Calculated properties

[r²SCAN] orthorhombic NaGeB3O7 (Pna2_1, No. 33): volume of the conventional unit cell (48 atoms) = 570.2 Å³
[HSE] orthorhombic In2La3 (Immm, No. 71): unit-cell volume (Z = 2) = 324.2 Å³
[r2SCAN0] 1T-ZrS2 (P-3m1, No. 164): conventional cell volume (Z = 1) = 71.82 Å³
[SCAN] orthorhombic Bi3CsSe5 (Pnma, No. 62): volume of the unit cell (36 atoms) = 1189 Å³, volume per atom = 33.04 Å³